Simulation summary

At the the study of a defect in DD-RSH-CAM (in r2SCAN's lattice) level, the point defect Zr$_\text{Ba}$ in cubic Ba6 O8 Zr1 in Fm$\bar{3}$m, no. 225 shows a defect's deepest level by DD-RSH-CAM, from the nearer band edge of 0.67 eV.